Computed values

Q: What does r²SCAN give for a-In0.76Ga0.11Si0.07Zn0.06Ox (remark: a learned potential made the glass)?
A: The ε_s is 14.582.